Computed values

DFT (r2SCAN) predicts that Na3Y3TcO8 (space group R-3m, rhombohedral) has an average Bader volume per Na atom of 8.4 Å3, an average Bader volume per Y atom of 12.7 Å3, an average Bader volume per Tc atom of 11.3 Å3 and an average Bader volume per O atom of 16.8 Å3. DFT (r2SCAN) gives Mg5Rh2 (space group Ibam) an average Bader volume per Mg atom of 6.8 Å3 and an average Bader volume per Rh atom of 44.9 Å3. r²SCAN+rVV10 gives C7H4N3OTl (space group P21/c, monoclinic) an average Bader volume per Tl atom of 28.7 Å3, an average Bader volume per C atom of 10.0 Å3, an average Bader volume per O atom of 13.8 Å3, an average Bader volume per N atom of 16.5 Å3 and an average Bader volume per H atom of 6.6 Å3. r²SCAN+rVV10 gives CsAgCu2Br4 (space group I222, orthorhombic) an average Bader volume per Cs atom of 36.3 Å3, an average Bader volume per Ag atom of 23.5 Å3, an average Bader volume per Cu atom of 18.6 Å3 and an average Bader volume per Br atom of 35.7 Å3. DFT (r2SCAN) predicts that Mg5Pd4Pt (space group P4/mmm, tetragonal) has an average Bader volume per Mg atom of 5.4 Å3, an average Bader volume per Pd atom of 25.6 Å3 and an average Bader volume per Pt atom of 27.0 Å3. r²SCAN+rVV10 predicts that C12H24Cl2CuMn2N4O8 (space group P-1, triclinic) has an average Bader volume per Cl atom of 32.6 Å3. DFT (r2SCAN) predicts that Ti2Cu2Au (space group P4/mbm) has an average Bader volume per Ti atom of 10.3 Å3, an average Bader volume per Cu atom of 15.2 Å3 and an average Bader volume per Au atom of 22.7 Å3. DFT (r2SCAN) gives NiAu3As8 (space group R-3, rhombohedral) an average Bader volume per Ni atom of 12.2 Å3, an average Bader volume per Au atom of 20.5 Å3 and an average Bader volume per As atom of 19.4 Å3. DFT (r2SCAN) gives SrAg2P4O12 (space group P4/nbm) an average Bader volume per Ag atom of 19.1 Å3, an average Bader volume per Sr atom of 16.3 Å3, an average Bader volume per P atom of 2.9 Å3 and an average Bader volume per O atom of 15.1 Å3. r²SCAN+rVV10 predicts that In4SnSe4 (space group Pa-3, cubic) has an average Bader volume per In atom of 22.9 Å3, an average Bader volume per Sn atom of 33.2 Å3 and an average Bader volume per Se atom of 33.9 Å3. DFT (r2SCAN) gives Ag2Cr3TaS8 (space group Pmna) an average Bader volume per Ag atom of 20.8 Å3, an average Bader volume per Cr atom of 10.0 Å3, an average Bader volume per Ta atom of 12.0 Å3 and an average Bader volume per S atom of 23.3 Å3. r²SCAN+rVV10 gives RbRaVS4 (space group P21/m, monoclinic) an average Bader volume per Rb atom of 28.6 Å3, an average Bader volume per Ra atom of 29.9 Å3, an average Bader volume per V atom of 9.6 Å3 and an average Bader volume per S atom of 34.0 Å3. DFT (r2SCAN) gives Ca2Ir2InGe3 (space group Cm, monoclinic) an average Bader volume per Ca atom of 13.4 Å3, an average Bader volume per Ir atom of 24.3 Å3, an average Bader volume per In atom of 22.7 Å3 and an average Bader volume per Ge atom of 19.8 Å3. r²SCAN+rVV10 predicts that La2AuAlSe5 (space group Cmc21, orthorhombic) has an average Bader volume per La atom of 21.6 Å3, an average Bader volume per Au atom of 23.5 Å3, an average Bader volume per Al atom of 6.1 Å3 and an average Bader volume per Se atom of 30.2 Å3. r²SCAN+rVV10 predicts that Ca2TeBr2 (space group P-3m1) has an average Bader volume per Ca atom of 14.3 Å3, an average Bader volume per Te atom of 47.0 Å3 and an average Bader volume per Br atom of 41.9 Å3. DFT (r2SCAN) predicts that MgNi3In2 (space group P6/mmm, hexagonal) has an average Bader volume per Mg atom of 7.6 Å3, an average Bader volume per Ni atom of 17.3 Å3 and an average Bader volume per In atom of 20.3 Å3. DFT (r2SCAN) predicts that Nb4AuIn (space group Cmmm, orthorhombic) has an average Bader volume per Nb atom of 17.2 Å3, an average Bader volume per Au atom of 22.9 Å3 and an average Bader volume per In atom of 18.5 Å3. DFT (r2SCAN) predicts that Ca2MnRh3As4 (space group P-4m2) has an average Bader volume per Ca atom of 13.6 Å3, an average Bader volume per Mn atom of 13.5 Å3, an average Bader volume per Rh atom of 20.1 Å3 and an average Bader volume per As atom of 20.5 Å3. DFT (r2SCAN) predicts that Y3In4Ge (space group I4/mcm, tetragonal) has an average Bader volume per Y atom of 17.4 Å3, an average Bader volume per In atom of 28.9 Å3 and an average Bader volume per Ge atom of 31.4 Å3. r²SCAN+rVV10 predicts that SrInBi (space group P3m1, trigonal) has an average Bader volume per Sr atom of 22.1 Å3, an average Bader volume per In atom of 34.9 Å3 and an average Bader volume per Bi atom of 46.2 Å3. r²SCAN+rVV10 gives Cs2Ni2PtSe4 (space group Fmmm, orthorhombic) an average Bader volume per Cs atom of 35.3 Å3, an average Bader volume per Ni atom of 14.4 Å3, an average Bader volume per Pt atom of 23.1 Å3 and an average Bader volume per Se atom of 29.0 Å3. DFT (r2SCAN) gives BaAgGa2Ge (space group Imm2) an average Bader volume per Ba atom of 26.0 Å3, an average Bader volume per Ag atom of 22.4 Å3, an average Bader volume per Ga atom of 20.4 Å3 and an average Bader volume per Ge atom of 24.5 Å3. DFT (r2SCAN) predicts that Sc3CSe2 (space group C2/m, monoclinic) has an average Bader volume per Sc atom of 10.6 Å3, an average Bader volume per C atom of 19.7 Å3 and an average Bader volume per Se atom of 27.4 Å3. DFT (r2SCAN) predicts that K2Os(NO)(NO2)2Cl3 (space group P21/m, monoclinic) has an average Bader volume per K atom of 21.1 Å3, an average Bader volume per Os atom of 13.2 Å3, an average Bader volume per N atom of 8.7 Å3, an average Bader volume per Cl atom of 32.3 Å3 and an average Bader volume per O atom of 16.3 Å3. DFT (r2SCAN) predicts that Ca3In11 (space group Immm, orthorhombic) has an average Bader volume per Ca atom of 16.6 Å3 and an average Bader volume per In atom of 29.9 Å3. DFT (r2SCAN) gives LiCa4B3N6 (space group Im-3m, cubic) an average Bader volume per Li atom of 3.0 Å3, an average Bader volume per Ca atom of 12.5 Å3, an average Bader volume per B atom of 3.4 Å3 and an average Bader volume per N atom of 19.1 Å3. DFT (r2SCAN) gives La2Ni3PdGa4 (space group P-4m2, tetragonal) an average Bader volume per La atom of 21.3 Å3, an average Bader volume per Ni atom of 16.6 Å3, an average Bader volume per Pd atom of 20.1 Å3 and an average Bader volume per Ga atom of 16.6 Å3. DFT (r2SCAN) gives YSc2Ru (space group Cmcm) an average Bader volume per Y atom of 20.7 Å3, an average Bader volume per Sc atom of 17.3 Å3 and an average Bader volume per Ru atom of 37.2 Å3. DFT (r2SCAN) gives La2PtAl3 (space group P63/mmc, hexagonal) an average Bader volume per La atom of 22.8 Å3, an average Bader volume per Pt atom of 33.1 Å3 and an average Bader volume per Al atom of 16.4 Å3. DFT (r2SCAN) predicts that Zr3Pd7 (space group C2/m, monoclinic) has an average Bader volume per Zr atom of 13.0 Å3 and an average Bader volume per Pd atom of 18.1 Å3. DFT (r2SCAN) gives BaPd2Si2 (space group C2/c, monoclinic) an average Bader volume per Ba atom of 27.2 Å3, an average Bader volume per Pd atom of 23.3 Å3 and an average Bader volume per Si atom of 17.2 Å3. r²SCAN+rVV10 predicts that BaTm2Se4 (space group Pnma) has an average Bader volume per Ba atom of 26.4 Å3, an average Bader volume per Tm atom of 15.2 Å3 and an average Bader volume per Se atom of 34.3 Å3.